First-principles data

Crystal, Symmetry, Theory, Result
Ba₄Sc₃O₁₀, I4/mmm, r²SCAN, energy above hull 91 meV/atom; cohesive energy 5.89 eV/atom; states at Fermi level 0.64 per eV per atom; unenhanced Sommerfeld coefficient 25.7 mJ/(mol K²); density 5.35 g/cm³
CaMnN₃, Cmcm, r²SCAN, energy above hull 159 meV/atom; cohesive energy 4.49 eV/atom; states at Fermi level 0.29 per eV per atom; unenhanced Sommerfeld coefficient 3.40 mJ/(mol K²); density 3.61 g/cm³
Ti₂CuGa, P4/mmm, r²SCAN, energy above hull 28 meV/atom; cohesive energy 4.37 eV/atom; states at Fermi level 0.51 per eV per atom; unenhanced Sommerfeld coefficient 4.76 mJ/(mol K²); density 6.37 g/cm³
Mo₄Al, I4/m, r²SCAN, energy above hull 83 meV/atom; cohesive energy 5.34 eV/atom; states at Fermi level 0.54 per eV per atom; unenhanced Sommerfeld coefficient 6.35 mJ/(mol K²); density 8.85 g/cm³
NbW₅, Cmmm, r²SCAN, energy above hull 9 meV/atom; cohesive energy 7.75 eV/atom; states at Fermi level 0.35 per eV per atom; unenhanced Sommerfeld coefficient 4.92 mJ/(mol K²); density 17.31 g/cm³; formation energy with spin-orbit coupling -0.035 eV/atom
Ti₄MoCo₅, P4/mmm, r²SCAN, energy above hull 32 meV/atom; cohesive energy 5.09 eV/atom; states at Fermi level 0.56 per eV per atom; unenhanced Sommerfeld coefficient 13.2 mJ/(mol K²); density 7.23 g/cm³
Zr₂V₂C₃, C2/m, r²SCAN, energy above hull 4 meV/atom; cohesive energy 7.04 eV/atom; states at Fermi level 0.40 per eV per atom; unenhanced Sommerfeld coefficient 6.51 mJ/(mol K²); density 6.12 g/cm³
Ba₂PdPt₃Ge₄, P4̄m2, r²SCAN, energy above hull 27 meV/atom; cohesive energy 4.86 eV/atom; states at Fermi level 0.48 per eV per atom; unenhanced Sommerfeld coefficient 11.4 mJ/(mol K²); density 9.98 g/cm³; formation energy with spin-orbit coupling -0.775 eV/atom
Hf₄AuZnC₂, P6̄m2, r²SCAN, energy above hull 89 meV/atom; cohesive energy 6.39 eV/atom; states at Fermi level 0.50 per eV per atom; unenhanced Sommerfeld coefficient 9.36 mJ/(mol K²); density 12.72 g/cm³; formation energy with spin-orbit coupling -0.704 eV/atom
Sr4Ru6O18F, I23, r²SCAN, energy above hull 4 meV/atom; cohesive energy 5.21 eV/atom; states at Fermi level 0.26 per eV per atom; unenhanced Sommerfeld coefficient 18.0 mJ/(mol K²); density 5.53 g/cm³
Ca2Pt2Ga, C2/c, r²SCAN, energy above hull 0.0 meV/atom; cohesive energy 4.73 eV/atom; states at Fermi level 0.30 per eV per atom; unenhanced Sommerfeld coefficient 3.55 mJ/(mol K²); density 8.50 g/cm³; formation energy with spin-orbit coupling -1.025 eV/atom
BaPdAuGaSn, P4/nmm, r²SCAN, energy above hull 57 meV/atom; cohesive energy 3.82 eV/atom; states at Fermi level 0.33 per eV per atom; unenhanced Sommerfeld coefficient 3.95 mJ/(mol K²); density 8.86 g/cm³; formation energy with spin-orbit coupling -0.695 eV/atom
TiCoP, P2₁/m, r²SCAN, energy above hull 25 meV/atom; cohesive energy 5.37 eV/atom; states at Fermi level 0.37 per eV per atom; unenhanced Sommerfeld coefficient 2.61 mJ/(mol K²); density 6.35 g/cm³
Mg₄IrCu₂, R3̄m, r²SCAN, energy above hull 99 meV/atom; cohesive energy 3.26 eV/atom; states at Fermi level 0.41 per eV per atom; unenhanced Sommerfeld coefficient 6.72 mJ/(mol K²); density 5.88 g/cm³; formation energy with spin-orbit coupling -0.148 eV/atom
LaAu₂InGe, P4/nmm, r²SCAN, energy above hull 0.0 meV/atom; cohesive energy 4.13 eV/atom; states at Fermi level 0.34 per eV per atom; unenhanced Sommerfeld coefficient 4.00 mJ/(mol K²); density 10.71 g/cm³; formation energy with spin-orbit coupling -0.742 eV/atom
MgPd₆Cu₅, Immm, r²SCAN, energy above hull 0.0 meV/atom; cohesive energy 4.07 eV/atom; states at Fermi level 0.25 per eV per atom; unenhanced Sommerfeld coefficient 7.0 mJ/(mol K²); density 10.03 g/cm³
Lu5Pt3, P63/mcm, r²SCAN, energy above hull 29 meV/atom; cohesive energy 5.94 eV/atom; states at Fermi level 0.77 per eV per atom; unenhanced Sommerfeld coefficient 14.48 mJ/(mol K²); density 13.74 g/cm³; formation energy with spin-orbit coupling -1.099 eV/atom
Mg₃Pt₂Si₄, C2/m, r²SCAN, energy above hull 94 meV/atom; cohesive energy 4.37 eV/atom; states at Fermi level 0.27 per eV per atom; unenhanced Sommerfeld coefficient 5.76 mJ/(mol K²); density 6.31 g/cm³; formation energy with spin-orbit coupling -0.458 eV/atom
K₂CrBr₆, Fm3̄m, r²SCAN+U+rVV10, energy above hull 57 meV/atom; states at Fermi level 0.75 per eV per atom; unenhanced Sommerfeld coefficient 15.93 mJ/(mol K²); density 3.86 g/cm³
Ba₂CuSb₃, Fmmm, r²SCAN+rVV10, energy above hull 60 meV/atom; cohesive energy 3.65 eV/atom; states at Fermi level 0.30 per eV per atom; unenhanced Sommerfeld coefficient 4.32 mJ/(mol K²); density 5.96 g/cm³; formation energy with spin-orbit coupling -0.823 eV/atom
BaNi₂Rh, R3m, r²SCAN, energy above hull 58 meV/atom; cohesive energy 4.25 eV/atom; states at Fermi level 0.88 per eV per atom; unenhanced Sommerfeld coefficient 8.24 mJ/(mol K²); density 7.08 g/cm³
TiNiPt₂, P4/mmm, r²SCAN, energy above hull 0.0 meV/atom; cohesive energy 6.00 eV/atom; states at Fermi level 0.15 per eV per atom; unenhanced Sommerfeld coefficient 1.40 mJ/(mol K²); density 14.83 g/cm³; formation energy with spin-orbit coupling -0.811 eV/atom
Nb6Rh5Ir, Immm, r²SCAN, energy above hull 29 meV/atom; cohesive energy 6.55 eV/atom; states at Fermi level 0.79 per eV per atom; unenhanced Sommerfeld coefficient 22.3 mJ/(mol K²); density 11.17 g/cm³; formation energy with spin-orbit coupling -0.477 eV/atom
Sr2Au4ZnSn3, P-4m2, r²SCAN, energy above hull 7 meV/atom; cohesive energy 3.43 eV/atom; states at Fermi level 0.40 per eV per atom; unenhanced Sommerfeld coefficient 9.5 mJ/(mol K²); density 9.54 g/cm³; formation energy with spin-orbit coupling -0.592 eV/atom
Ti₃FeN, Cmcm, r²SCAN, energy above hull 84 meV/atom; cohesive energy 5.58 eV/atom; states at Fermi level 0.46 per eV per atom; unenhanced Sommerfeld coefficient 5.45 mJ/(mol K²); density 5.61 g/cm³
La3AuZn3, Imm2, r²SCAN, energy above hull 50 meV/atom; cohesive energy 3.28 eV/atom; states at Fermi level 0.90 per eV per atom; unenhanced Sommerfeld coefficient 14.84 mJ/(mol K²); density 7.56 g/cm³; formation energy with spin-orbit coupling -0.483 eV/atom
Y3PtZn2, P-3m1, r²SCAN, energy above hull 22 meV/atom; cohesive energy 4.20 eV/atom; states at Fermi level 0.54 per eV per atom; unenhanced Sommerfeld coefficient 7.62 mJ/(mol K²); density 7.48 g/cm³; formation energy with spin-orbit coupling -0.696 eV/atom
Fe5Ni6Ge, Immm, r²SCAN, energy above hull 21 meV/atom; cohesive energy 4.71 eV/atom; states at Fermi level 0.52 per eV per atom; unenhanced Sommerfeld coefficient 14.8 mJ/(mol K²); density 8.59 g/cm³
ordered Zr₀.₅Ti₀.₅Ga₃, P4/mmm, r²SCAN, energy above hull 62 meV/atom; cohesive energy 3.82 eV/atom; states at Fermi level 0.47 per eV per atom; unenhanced Sommerfeld coefficient 4.44 mJ/(mol K²); density 7.10 g/cm³
Ba5BiAt5, C2/m, r²SCAN+rVV10, energy above hull 23 meV/atom; states at Fermi level 0.47 per eV per atom; unenhanced Sommerfeld coefficient 12.2 mJ/(mol K²); density 6.08 g/cm³; formation energy with spin-orbit coupling -1.414 eV/atom
BaAuGe, P213, r²SCAN, energy above hull 32 meV/atom; cohesive energy 3.84 eV/atom; states at Fermi level 0.29 per eV per atom; unenhanced Sommerfeld coefficient 2.04 mJ/(mol K²); density 8.08 g/cm³; formation energy with spin-orbit coupling -0.740 eV/atom
Hf3Ir2In3, P-62m, r²SCAN, energy above hull 0.0 meV/atom; cohesive energy 5.76 eV/atom; states at Fermi level 0.30 per eV per atom; unenhanced Sommerfeld coefficient 5.60 mJ/(mol K²); density 13.32 g/cm³; formation energy with spin-orbit coupling -0.693 eV/atom